DFT results

AlGaSb2 in No. 115 by PBE → volume of the unit cell 120.6 Å³, number of formula units Z 1
BaTi(AsO4)2 in No. 147 by r²SCAN → volume of the unit cell 172.7 Å³, number of atoms in the cell 12
PbCd(SeO4)2 in No. 148 by r²SCAN → volume of the unit cell (hexagonal axes, Z = 3) 497.2 Å³
K3Ag2F7 in No. 68 by r²SCAN → volume of the unit cell (Z = 4) 809.3 Å³
Ti2SbBi in No. 166 by PBEsol → volume of the unit cell (hexagonal axes, 12 atoms) 263.8 Å³, volume per atom 21.98 Å³
Na2H(BH4) in No. 7 by r²SCAN → volume of the unit cell (16 atoms) 192.3 Å³, volume per atom 12.02 Å³
Ti5NbRu6 in No. 71 by PBEsol → volume of the unit cell 344.6 Å³, number of atoms in the cell 24
Ta2RuRhGaAl in No. 38 by PBEsol (remark: doubtful: it relaxed to a cell whose proportions differ from the given one's by over 8%) → volume of the unit cell (12 atoms) 179.1 Å³
NiCo2SbO6 in No. 146 by r²SCAN → volume of the unit cell (hexagonal axes) 304.8 Å³, number of atoms in the cell 30
A-type Y2O3 by r²SCAN → volume of the unit cell (5 atoms) 67.71 Å³
Ru2BiO6 in No. 162 by PBEsol → volume of the unit cell (9 atoms) 112.2 Å³
SrOsO5 in P4/nmm by r2SCAN+rVV10 → volume of the unit cell (Z = 2) 209.2 Å³